{"formula": "chalcopyrite NaPN2", "sg": "#122", "xc": "derived from AMSET without the carriers' screening of phonons (r2SCAN's bands fitted to HSE06's, with spin-orbit coupling), and from the phonons' Boltzmann equation (r2SCAN)", "peak n-type ZT at 300 K with the calculated lattice thermal conductivity": 0.003}